DFT results

AlHf2O3 (space group P6_3/mmc) by r2SCAN meta-GGA => crystallographic density D_x 9.36 g/cm^3, signed distance to the hull of all other phases (positive above) 278 meV per atom, atomization energy per atom 6.84 eV per atom, DOS(E_F) 0.44 per eV per atom
V2N (divanadium nitride) (space group P4_2/mnm) by r2SCAN meta-GGA => crystallographic density D_x 6.07 g/cm^3, signed distance to the hull of all other phases (positive above) 92 meV per atom, atomization energy per atom 5.71 eV per atom, DOS(E_F) 0.86 per eV per atom; vs experimental value: V2N (P-31m): density = 5.99 g/cm³
Sc2RuIn (space group P4/mmm) by r2SCAN meta-GGA => crystallographic density D_x 6.57 g/cm^3, signed distance to the hull of all other phases (positive above) -30 meV per atom, atomization energy per atom 4.84 eV per atom, DOS(E_F) 0.31 per eV per atom
Be4Al6O12S (space group I-43m) by r2SCAN meta-GGA => crystallographic density D_x 2.76 g/cm^3, signed distance to the hull of all other phases (positive above) 151 meV per atom, atomization energy per atom 6.12 eV per atom